1. Ni4Cu4Ga in I4/mmm: DFT (r2SCAN) cell volume (Z = 2) 201.1 Å³
2. Cd5HgTe6 (cadmium mercury telluride) in P3m1: DFT-PBE unit cell volume 437.6 Å³, number of atoms in the cell 12
3. Cd3Mg2SeTe4 in I-4m2: PET-OMAD-S (machine-learned potential) unit cell volume 646.6 Å³, number of formula units Z 2
4. Hg4Zn2S3Se3 in P3m1: DFT-PBEsol unit cell volume 298.4 Å³, number of atoms in the cell 12, volume per atom 24.87 Å³
5. RuSe2 in C2/m: r2SCAN+rVV10 volume of the conventional unit cell 479.3 Å³, number of atoms in the cell 24
6. InP in P42/mnm: hybrid DFT (HSE06) unit-cell volume 216.6 Å³, number of formula units Z 4
7. ordered HgTe0.25Se0.75 in P-43m: PET-OMAD-S (machine-learned potential) cell volume 242.1 Å³, number of atoms in the cell 8
8. intermetallic MoRu2Co in Cmcm: MACE-MPA-0 (machine-learned potential) conventional cell volume (16 atoms) 215.4 Å³
9. CoNiTi2O6 (cobalt nickel titanium oxide) in R3: DFT-PBEsol volume of the conventional unit cell (hexagonal axes) 296.7 Å³, number of atoms in the cell 30
10. Bi2TeS2 in R3m: rev-vdW-DF2 volume of the conventional unit cell (hexagonal axes) 431.1 Å³, number of atoms in the cell 15
11. Sr2N in R-3m: r2SCAN+rVV10 volume of the conventional unit cell (hexagonal axes) 527.9 Å³, number of atoms in the cell 18
12. Ni8In3GaTaTe8 in P63/mmc: r2SCAN+rVV10 conventional cell volume (42 atoms) 842.9 Å³
13. ordered Cd0.5Zn0.5Te in P3m1: Stillinger-Weber (force field) unit cell volume 372.2 Å³, number of atoms in the cell 12
14. intermetallic Zn2InAl3 in Fmm2: DFT-PBEsol unit-cell volume 419.1 Å³, number of formula units Z 4
15. Li6O(CO3)2 in Immm: DFT (r2SCAN) volume of the conventional unit cell 293.1 Å³, number of atoms in the cell 30, volume per atom 9.770 Å³
16. rock salt TaC in Fm-3m: HSEsol unit-cell volume (Z = 4) 86.72 Å³
17. SrIrSi2Ge in Fmm2: PET-MAD-S 1.6 (machine-learned potential) cell volume V (20 atoms) 379.0 Å³, volume per atom 18.95 Å³
18. Cu2ZnSiS2Se2 in Fmm2: r2SCAN+D3(BJ)-ATM cell volume (Z = 4) 614.6 Å³
19. Cu2TeI5Br in P1: r2SCAN+D3(BJ) volume of the unit cell (9 atoms) 307.3 Å³
20. intermetallic PdCu5 in C2/m: DFT (r2SCAN) volume of the conventional unit cell (Z = 2) 145.0 Å³
21. MgSc2S3 in Immm: DFT (r2SCAN) unit cell volume (12 atoms) 212.0 Å³
22. intermetallic MnCr2Co5 in Cmmm: SOGGA cell volume (Z = 2) 161.4 Å³
23. intermetallic MnRh3Zn3 in R-3m: DFT (r2SCAN) volume of the unit cell (hexagonal axes) 312.9 Å³, number of atoms in the cell 21
24. Sc3YN2 (scandium yttrium nitride) in P6_3/mmc: DFT (r2SCAN) unit cell volume 203.0 Å³, number of atoms in the cell 12